First-principles data

Yb2Ni12P7 (P-6) | r2SCAN | resistivity–mean free path product along the worst axis: 28.1 ×10⁻¹⁶ Ω m²
TmFe2Si2 (I4/mmm) | r2SCAN | resistivity–mean free path product along the worst axis: 24.5 ×10⁻¹⁶ Ω m² | transport spin polarisation: 83 %
Rb3U3TiS8 (R-3m) | r2SCAN+rVV10 | resistivity–mean free path product along the worst axis: 860 ×10⁻¹⁶ Ω m² | transport spin polarisation: 100 %
PtRhO4 (P2/m) | r2SCAN | resistivity–mean free path product along the worst axis: 37.5 ×10⁻¹⁶ Ω m² | transport spin polarisation: -99 %
Hf2TiC3 (P-3m1) | r2SCAN | resistivity–mean free path product along the worst axis: 26.5 ×10⁻¹⁶ Ω m²
VCoB3 (Cmcm) | r2SCAN | resistivity–mean free path product along the worst axis: 29.3 ×10⁻¹⁶ Ω m²
Ca6Au2NS (P2_1/c) | r2SCAN+rVV10 | resistivity–mean free path product along the worst axis: 38.4 ×10⁻¹⁶ Ω m²
Y4NiAu3 (Pmm2) | r2SCAN | resistivity–mean free path product along the worst axis: 30.9 ×10⁻¹⁶ Ω m²
Pd12Sn3As (P4/mmm) | r2SCAN | resistivity–mean free path product along the worst axis: 81.7 ×10⁻¹⁶ Ω m²
CaIrGa4 (Pmma) | r2SCAN | resistivity–mean free path product along the worst axis: 33.0 ×10⁻¹⁶ Ω m²
Fe3Co5 (P4/mmm) | r2SCAN | resistivity–mean free path product along the worst axis: 7.75 ×10⁻¹⁶ Ω m² | transport spin polarisation: 66 %
Ca2Rh3PtSi4 (P-4m2) | r2SCAN | resistivity–mean free path product along the worst axis: 24.2 ×10⁻¹⁶ Ω m²
ScZr5 (Cmmm) | r2SCAN | resistivity–mean free path product along the worst axis: 10.5 ×10⁻¹⁶ Ω m²
SrPd5Si3 (Cmcm) | r2SCAN | resistivity–mean free path product along the worst axis: 26.3 ×10⁻¹⁶ Ω m²
NiRuTeO6 (P-31c) | r2SCAN+U | resistivity–mean free path product along the worst axis: 589 ×10⁻¹⁶ Ω m² | transport spin polarisation: 100 %
Th2Zn17-type Pr2Fe17 (R-3m) | r2SCAN | resistivity–mean free path product along the worst axis: 19.8 ×10⁻¹⁶ Ω m² | transport spin polarisation: 72 %